compound, symmetry, case, method, remark, result
Zr4CuC2N, #166, -, r2SCAN, -, volume-specific absorption cross-section σ_abs/V of a small sphere in H₂O (400–700 nm) 17 μm²/μm³; volume-specific absorption cross-section σ_abs/V of a small sphere in H₂O (700–1350 nm) 7.1 μm²/μm³
Ti2Ni intermetallic, #227, "substitutional vanadium impurity at the Ti site (6-fold site), 1 in every 16 substituted", LDA, -, density of states within about 0.4 eV of the Fermi energy 1.511 states/eV per atom
Rb2MoOCl5, #107, -, r²SCAN+U+rVV10, -, splitting between the top valence band and the next same-spin band 0.00 eV
CsSbBr6, R-3, on the lattice of CsSbCl6, PET-OMat-S (machine-learned potential), -, minimum optical phonon frequency ω_min at the Γ point (imaginary modes negative) 33.98 cm⁻¹
CsRbAuSb (cesium rubidium gold antimonide), #11, Sb-121 Moessbauer spectrometry, r²SCAN+rVV10, -, "δIS (Sb, rel. to InSb) 0.96 mm/s; antimony nuclear quadrupole coupling e²Qq 6.05 mm/s; electric field gradient Vzz at Sb -13.8 ×10²¹ V/m²; (Vxx − Vyy)/Vzz at the Sb site 0.23"
a-YTaTiOx (Y:Ta:Ti = 39:36:25), -, -, r²SCAN+rVV10, a learned potential made the glass, isochoric specific heat capacity from harmonic phonons at 100 K 0.161 J/(g K); isochoric specific heat capacity from harmonic phonons at 150 K 0.243 J/(g K); isochoric specific heat capacity from harmonic phonons at 200 K 0.307 J/(g K); isochoric specific heat capacity from harmonic phonons at 250 K 0.354 J/(g K); isochoric specific heat capacity from harmonic phonons at room temperature 0.389 J/(g K); isochoric specific heat capacity from harmonic phonons at 400 K 0.435 J/(g K)
Ni3Al5 intermetallic, #12, -, r2SCAN, -, minimum first-shell distance around Ni 2.451 Å; longest center-to-vertex distance in the Ni coordination polyhedron 2.808 Å
Ga3AlP4 (gallium aluminum phosphide), #215, P-on-Al antisite (PAl), r²SCAN with HSE06 band edges, -, no-phonon line energy for hole trapping by the defect in charge state +1 1.17 eV; lattice relaxation energy for hole capture by the +1 charge state 0.23 eV; average phonon energy ⟨ħω⟩ for hole trapping at a defect of charge +1 36 meV; lower bound on the electron–phonon coupling strength (Huang–Rhys S) for hole capture at defect charge +1 6.3; classical hole capture barrier (q = +1) 0.98 eV; PL peak position for radiative hole capture by the +1 charge state 0.94 eV
AgScS2, P-3m1, -, r2SCAN, -, theoretical Eg (direct) 1.56 eV
PdAsSe3, P21/m, -, r²SCAN+rVV10, -, first-neighbor distance r(As–Se) 2.42 Å; first-neighbor distance r(Pd–Se) 2.53 Å
C5H10Cl4N3O2P3, P-1, -, HSE06, -, theoretical Eg (direct) 5.79 eV; theoretical band-gap energy (incl. SOC) 5.77 eV
La2RhGa intermetallic, #38, -, SevenNet-l3i5 (machine-learned potential), doubtful: it relaxed to a cell whose proportions differ from the given one's by over 8%, enthalpy of formation -0.72 eV/atom